Calculated properties

[r2SCAN] Th4P3N2 (#12): real part of the relative permittivity at 633 nm = 11, ε″(633 nm) = 6.0
[r2SCAN] La-Zn-Al compound LaZnAl (#46): real part of the relative permittivity at 633 nm = -0.41, ε″(633 nm) = 25
[r2SCAN] Y-Mg-Pd compound YMgPd2 (#225): real part of the relative permittivity at 633 nm = -4.5, ε″(633 nm) = 4.6
[r2SCAN] LaMn3Ge2 (lanthanum manganese germanide) (#194): real part of the relative permittivity at 633 nm = 4.1, ε″(633 nm) = 14
[r2SCAN] Y3Ni2Cu9 (Immm): real part of the relative permittivity at 633 nm = -9.1, ε″(633 nm) = 17
[r2SCAN] Ca-Au-Al compound CaAu3Al3 (#11): real part of the relative permittivity at 633 nm = -12, ε″(633 nm) = 15
[r2SCAN] LaCuC (lanthanum copper carbide) (#12): real part of the relative permittivity at 633 nm = -2.9, ε″(633 nm) = 9.5
[r2SCAN] Ta3PtN (tantalum platinum nitride) (#63): real part of the relative permittivity at 633 nm = 4.3, ε″(633 nm) = 26
[r2SCAN] Ti4CuN2 (titanium copper nitride) (#63): real part of the relative permittivity at 633 nm = 0.31, ε″(633 nm) = 20
[r2SCAN] Sr-Ir-Al compound Sr2Ir2Al (#71): real part of the relative permittivity at 633 nm = -0.34, ε″(633 nm) = 16
[r2SCAN] Mg-In-Al compound MgIn2Al (#99): real part of the relative permittivity at 633 nm = -44, ε″(633 nm) = 15
[r2SCAN] Y-Mg-Pd compound Y2Mg2Pd3 (#12): real part of the relative permittivity at 633 nm = -7.4, ε″(633 nm) = 11